{"formula": "CuZn", "sg": "No. 123", "xc": "LDA", "unit-cell volume (Z = 1) [Å³]": 24.03}
{"formula": "NiAl7", "sg": "P-6m2", "xc": "EAM (force field)", "remark": "doubtful: it relaxed to a cell whose proportions differ from the given one's by over 8%", "volume of the unit cell [Å³]": 125.1, "number of formula units Z": 1}
{"formula": "Cd3MgS4", "sg": "No. 160", "xc": "PET-MAD-S 1.6 (machine-learned potential)", "unit-cell volume (hexagonal axes) [Å³]": 592.4, "number of formula units Z": 3}
{"formula": "Sc3Ni4Ge2Si2", "sg": "Immm", "xc": "r2SCAN", "unit cell volume (Z = 2) [Å³]": 321.0}
{"formula": "MgZnSn2As4", "sg": "No. 82", "xc": "PBEsol", "cell volume [Å³]": 419.8, "number of atoms in the cell": 16}
{"formula": "TlIO3", "sg": "R3m", "xc": "SCAN+rVV10", "cell volume (hexagonal axes, 15 atoms) [Å³]": 262.7}
{"formula": "CeAg3Bi2", "sg": "No. 164", "xc": "r2SCAN", "unit cell volume [Å³]": 149.0, "number of formula units Z": 1}
{"formula": "ZrNbSiGe", "sg": "No. 25", "xc": "LDA", "unit-cell volume (Z = 2) [Å³]": 133.7}
{"formula": "AlGeP", "sg": "No. 156", "xc": "r2SCAN", "cell volume V [Å³]": 128.2, "number of formula units Z": 2}
{"formula": "Sn4Ge3C", "sg": "No. 215", "xc": "PET-OMAD-S (machine-learned potential)", "unit cell volume [Å³]": 199.1, "number of formula units Z": 1}
{"formula": "NbV2S", "sg": "I-42m", "xc": "r2SCAN", "volume of the conventional unit cell (Z = 8) [Å³]": 444.5}
{"formula": "Be15Hf6Co8", "sg": "No. 225", "xc": "PBE", "cell volume [Å³]": 1305, "number of atoms in the cell": 116}
{"formula": "CdHgZnSe3", "sg": "Imm2", "xc": "PBEsol", "unit cell volume (Z = 2) [Å³]": 315.7, "volume per atom [Å³]": 26.30}
{"formula": "theta-Al2Cu", "sg": "No. 140", "xc": "r2SCAN", "volume of the unit cell (Z = 4) [Å³]": 172.8}
{"formula": "NaAlI2Cl2", "sg": "No. 152", "xc": "PBE", "cell volume (Z = 3) [Å³]": 750.4, "volume per atom [Å³]": 41.69}
{"formula": "Sn2Ge9Si", "sg": "No. 156", "xc": "PBEsol", "volume of the conventional unit cell [Å³]": 293.8, "number of formula units Z": 1}
{"formula": "YMg2Pd4Al", "sg": "R-3m", "xc": "r2SCAN", "unit cell volume (hexagonal axes) [Å³]": 406.1, "number of atoms in the cell": 24, "volume per atom [Å³]": 16.92}
{"formula": "MnTaO4", "sg": "P-1", "xc": "r2SCAN+U+rVV10", "unit-cell volume [Å³]": 131.3, "number of atoms in the cell": 12}
{"formula": "AgAuIn2", "sg": "No. 164", "xc": "vdW-DF-cx", "cell volume [Å³]": 88.88, "number of atoms in the cell": 4}
{"formula": "TiTaGe2As2", "sg": "No. 99", "xc": "HSE06", "cell volume V (Z = 1) [Å³]": 99.16, "volume per atom [Å³]": 16.53}
{"formula": "HfNbAsP", "sg": "P63mc", "xc": "MS2", "unit cell volume (8 atoms) [Å³]": 140.8, "volume per atom [Å³]": 17.60}
{"formula": "cubic SrHfO3", "xc": "LAK", "unit-cell volume [Å³]": 70.33, "number of atoms in the cell": 5, "volume per atom [Å³]": 14.07}
{"formula": "Ta2MoB2", "sg": "No. 127", "xc": "r2SCAN", "volume of the conventional unit cell [Å³]": 121.1, "number of atoms in the cell": 10}
{"formula": "TaZr3C2N2", "sg": "No. 65", "xc": "PBEsol", "unit cell volume [Å³]": 188.5, "number of formula units Z": 2}